Calculated properties

When CdTe in P63mc is calculated with MACE-MPA-0 (machine-learned potential), the unit-cell volume (Z = 8) is 589.2 Å³.